* vysotskite (palladium(II) sulfide), Nd at the Pd position, 4j, frac. coords. 0.47 0.26 0: r2SCAN with HSE06 band edges (remark: further charges may be stable; 4f levels left out) transition level above valence band (+1/0) 0.83 eV, transition level below conduction band (+1/0) 0.02 eV
* ZnSrAsF (P4/nmm, no. 129): r²SCAN nearest neighbours (Sr–F) 2.48 Å, nearest neighbours (Zn–As) 2.56 Å
* Ga2Te3 (I-4), Si on Ga's site: the study of a defect (r2SCAN+rVV10, against HSE06's band edges) defect's formation energy in mid-gap, under the growth that favours it -0.24 eV
* Ga4ZnIr3Y2 (P-4m2, no. 115): r²SCAN field gradient Vzz (Y) 6.39 ×10²¹ V/m², field gradient's asymmetry (Y) 0.04, field gradient Vzz (Zn) 3.91 ×10²¹ V/m², field gradient's asymmetry (Zn) 0.00, quadrupole coupling size (Zn) 11.5 MHz, highest NQR line (Zn) 3.46 MHz
* La2Pd2Pt4P (I4/mmm): r²SCAN colour CIELAB (L*) 72, colour CIELAB (a*) 4, colour CIELAB (b*) -2, colour CIELAB (C*) 5
* Y6Ge2Te3S (C2/m): r2SCAN+rVV10 elastic constant (C11) 163 GPa, elastic constant (C12) 23.4 GPa, elastic constant (C13) 29.6 GPa, elastic constant (C22) 131 GPa, elastic constant (C23) 61.1 GPa, elastic constant (C33) 123 GPa
* InCaAsSe (R3m, no. 160): SevenNet-0 (machine-learned potential) elastic constant C44 4.61 GPa, Poisson's ratio (Hill average) 0.388
* SnFeLa4 (Immm, no. 71): r²SCAN resistivity times mean free path along worst axis 35.7 ×10⁻¹⁶ Ω m², spin polarisation of current 19 %
* NiAs-type magnesium sulphide (P6_3/mmc, no. 194): G₀W₀@r2SCAN calculated least direct gap by G0W0 with spin-orbit coupling 5.54 eV, calculated excess of the least direct gap over the band gap by G0W0 with spin-orbit coupling 0.12 eV
* CeKCs2Br6 (Fm-3m, no. 225): r2SCAN+U energy above hull 27 meV/atom, density 3.55 g/cm³
* Bi4InAg3Ba2 (P-4m2, no. 115): r2SCAN+rVV10 electrons per atom (filled shells, In 5p) 2.0, electrons per atom (filled shells, Bi 6s) 1.8, band centre from the Fermi level (filled shells, Bi 6s) -11.18 eV, electrons per atom (filled shells, Bi 6p) 3.9, band centre from the Fermi level (filled shells, Bi 6p) -2.75 eV
* R-3m NaErS2(10-14) on P63/mmc MoSe2(0001): r2SCAN+rVV10 work of separation 0.332 J/m², shortest distance across 3.51 Å, interface dipole -0.0682 eV
* TiLi2Ag2S4 (C2, no. 5): GGA-PBEsol volume 20.4 Å³ per atom
* GaIrNiHf (I-4m2, no. 119): r²SCAN permittivity at 633 nm (ε1) 7.0, permittivity at 633 nm (ε2) 32
* Ag5PdCa6 (Cmmm, no. 65): r²SCAN unscreened plasma energy of free electrons 5.86 eV, least unscreened plasma energy over polarisations 5.81 eV, lowest plasmon 10.29 eV, plasmonic quality −ε1/ε2 at 633 nm 1.5, sunlight absorbed by an opaque piece 29 %, daylight through a 10 nm film 52 %
* Al3Ag4 (Immm, no. 71): EAM (force field) (remark: doubtful: it relaxed to a cell whose proportions differ from the given one's by over 8%) volume 16.7 Å³ per atom
* Bi2Ba3TeO9 (P-3c1, no. 165): rVV10 energy of formation -2.10 eV per atom
* PtK3P2 (C2/c, no. 15): r2SCAN+rVV10 interband ε2 (3 eV) 5.9, interband ε2 (5 eV) 4.6
* AgMg3 (Pmmn, no. 59): r²SCAN absorption of a small sphere in water (400 to 700 nm) 7.8 μm²/μm³, absorption of a small sphere in water (700 to 1350 nm) 3.1 μm²/μm³
* Pd5SbSe2 (I4/mmm): r2SCAN+rVV10 interband ε2 (0.5 eV) 40, interband ε2 (0.75 eV) 27, interband ε2 (1 eV) 16, interband ε2 (1.25 eV) 18, interband ε2 (1.5 eV) 21, interband ε2 (2 eV) 26
* PdPtIn3Ga (Cmme), 1 + 1 superlattice: DFT-LDA (remark: doubtful: it includes the strain energy of another functional's geometry) energy of formation -0.41 eV per atom
* Al2Mg2Se3S2 (P-3m1, no. 164): r2SCAN+rVV10 mean on site force constant (Mg) 81 N/m, mean on site force constant (Al) 188 N/m, mean on site force constant (Se) 120 N/m, mean on site force constant (S) 143 N/m
* Nb5Ir (Cmmm): r²SCAN energy of formation -0.27 eV per atom
* PtY5Te4 (I4/mmm, no. 139): r2SCAN+rVV10 states at the Fermi level per eV per atom of its element (Y 4d) 0.68, states at the Fermi level per eV per atom of its element (Pt 5d) 0.11, states at the Fermi level per eV per atom of its element (Te 5s) 0.007, states at the Fermi level per eV per atom of its element (Te 5p) 0.058
* FeTl3Cl6 (Cmc2_1, no. 36): r2SCAN+U+rVV10 volume 32.2 Å³ per atom
* ScSe5 (Cmcm, no. 63), (001) slab, Se termination above Se and ScSe: r2SCAN+rVV10 work function 4.71 eV
* TiSr6O8 (Fm-3m, no. 225), missing O atom, 24e site (0.2, 0, 0): r2SCAN with HSE06 band edges (remark: further charges may be stable) unpaired electrons (charge +2) 0.00, unpaired electrons (charge +1) 1, unpaired electrons (charge 0) 0.00
* GaAlAu2Ba (Pmm2, no. 25), 1/1 superlattice: MACE-MPA-0 (machine-learned potential) bulk modulus 58 GPa
* Mn5O8 (C2/m, no. 12): r2SCAN+U electron mass (along b) 1.3 m_e, electron mass (at 4° from c) 9.2 m_e, electron mass (at 4° from the normal to the bc plane) 36 m_e
* ordered Mg0.5Hg0.5Se (I-42d, no. 122), temperature: 300, bands: hse06, carriers: holes, doping: 19: AMSET without the carriers' screening of phonons (r2SCAN's bands fitted to HSE06's, with spin-orbit coupling) mobility of holes at 300 K by AMSET 9 cm²/(V s), mobility of holes at 300 K by AMSET along the second-best axis 9 cm²/(V s), share of polar phonons in the pure crystal's scattering of holes at 300 K 97 %, rate at which polar phonons scatter holes in the pure crystal at 300 K 184.4 per ps, mobility with 10¹⁹ holes per cm³ at 300 K by AMSET 9 cm²/(V s), conductivity with 10¹⁹ holes per cm³ at 300 K by AMSET 14 S/cm
* m-hafnium dioxide, S-S pair (S_O–S_O): HSE (remark: the host may rearrange around S_O–S_O(+8); S_O–S_O(+8) may not be converged; S_O–S_O(+6) may not be converged; the host may rearrange around S_O–S_O(+6); a level of S_O–S_O may be missing) transition level above valence band (+8/+6) 0.71 eV, transition level below conduction band (+8/+6) 4.98 eV
* GaCuSrF6 (C2, no. 5): r²SCAN r2SCAN gap without the coupling 1.23 eV